TbNaP₂S₆ (P1̄, #2) was studied in r2SCAN meta-GGA, where its constant-volume specific heat (Cv, 298 K) equals 0.491 J g⁻¹ K⁻¹. Within r²SCAN+rVV10, Sr2Ca2SbAsO (I4mm) is found to have a constant-volume specific heat (Cv, 298 K) of 0.349 J g⁻¹ K⁻¹. Mg2VF6 (P42/mnm) was studied in r²SCAN+U, where its constant-volume specific heat (Cv, 298 K) equals 0.856 J g⁻¹ K⁻¹. Sr₂CN₂Cl₂ (C2/m, #12) was studied in r2SCAN meta-GGA, where its constant-volume specific heat (Cv, 298 K) equals 0.492 J g⁻¹ K⁻¹. Within r2SCAN meta-GGA, Ag2MgCr2O8 (Amm2) is found to have a constant-volume specific heat (Cv, 298 K) of 0.518 J g⁻¹ K⁻¹. Within r2SCAN meta-GGA, FeAg₂GeS₄ (I4̄, #82) is found to have a constant-volume specific heat (Cv, 298 K) of 0.386 J g⁻¹ K⁻¹. Al₃ScN₄ (Cm, #8) was studied in r2SCAN meta-GGA, where its constant-volume specific heat (Cv, 298 K) equals 0.704 J g⁻¹ K⁻¹. Sc₂Rb₃Cl₉ (R3̄c, #167) was studied in r²SCAN+rVV10, where its constant-volume specific heat (Cv, 298 K) equals 0.495 J g⁻¹ K⁻¹.